Calculated properties

| crystal | symmetry | case | functional | remark | result |
|---|---|---|---|---|---|
| RuTlF6 | R-3m, No. 166 | (11-20) face, d_slab = 3.9 Å | SevenNet-0 (machine-learned potential) | - | surface formation energy 0.09 J/m2 |
| SrGdCuTe2S | Cmcm | - | r2SCAN+rVV10 | - | average Bader volume per Sr atom 19.6 Å^3; average Bader volume per Gd atom 17.3 Å^3; average Bader volume per Cu atom 15.1 Å^3; average Bader volume per Te atom 39.6 Å^3; average Bader volume per S atom 27.1 Å^3 |
| Al2CTe | I-42d, No. 122 | - | DFT (r2SCAN) | signs depend on the cell's orientation | ionic Pockels coefficient r41 -0.58 pm/V; ionic Pockels coefficient r63 -0.50 pm/V |
| double perovskite cesium sodium lanthanum chloride | - | - | hybrid DFT (HSE06) | - | calculated direct band gap 6.52 eV; calculated band gap in the presence of spin-orbit coupling 6.44 eV |
| C14H14ClN3O2 | P21, No. 4 | - | hybrid DFT (HSE06) | - | calculated Eg 3.77 eV |
| HfSnO4 | Cmmm | neutral Sn vacancy, Sn-rich | DFT (r2SCAN) | - | formation energy 11.80 eV |
| Zr5In2C3 | R-3m, No. 166 | - | DFT-PBEsol | - | formation enthalpy -0.83 eV per atom |
| SrCaCu3 | Cmcm, No. 63 | - | DFT (r2SCAN) | - | average partial charge on strontium by Bader partitioning 1.34 e; average partial charge on calcium by Bader partitioning 1.30 e; average partial charge on copper by Bader partitioning -0.88 e |
| GaSb(001) contacted by Ir2Si | - | - | DFT (r2SCAN) | - | interface energy 0.71 J/m2 |
| As16S17 | P2, No. 3 | - | hybrid DFT (HSE06) | - | formation enthalpy -0.15 eV per atom |
| C28H22Cl4N2Pt | P-1, No. 2 | - | r2SCAN+rVV10 | - | minimum hydrogen–carbon bond distance d_min 1.08 Å; minimum nitrogen–carbon bond distance d_min 1.15 Å; shortest C–C distance 1.39 Å; minimum nitrogen–platinum bond distance d_min 1.95 Å; minimum platinum–chlorine bond distance d_min 2.33 Å |
| RuRh2Pt | P4/mmm, No. 123 | - | PBEsol+DMFT | - | maximum dynamically screened moment of a d shell in the paramagnetic state 0.138 μ_B; largest instantaneous d-shell magnetic moment 1.626 μ_B; mass enhancement factor 1.166 |
| amorphous 65.6SnO2–26.9GeO2–7.5In2O3 (mol%) | - | - | r2SCAN+rVV10 | a learned potential made the glass | high-frequency dielectric constant 4.16; static dielectric constant 14.4 |
| MgRhF6 | R-3 | - | HISS | - | maximum local spin moment 0.716 μ_B |
| ordered Cd0.5Zn0.5Te | P-4m2, No. 115 | missing Cd atom | hybrid DFT (HSE06) | further charges may be stable | charge-state transition level (2+/0) referenced to the VBM 0.05 eV; charge-state transition level (2+/0) under the CBM 1.77 eV; charge-state transition level (0/−) referenced to the VBM 0.41 eV; charge-state transition level (0/−) under the CBM 1.41 eV; charge-state transition level (−/2−) referenced to the VBM 0.53 eV; charge-state transition level (−/2−) under the CBM 1.29 eV |
| Li3Er3SnS8 | R-3m | - | DFT (r2SCAN) | - | density-of-states mass of conduction electrons 0.35 mₑ; conduction-band effective DOS at 300 K 5.2e+18 cm⁻³; energy separation to the next conduction band 1.65 eV; mh* 1.0 mₑ; DOS effective mass m*_DOS (holes) 3.3 mₑ; valence band effective density of states Nv at 300 K 1.5e+20 cm⁻³ |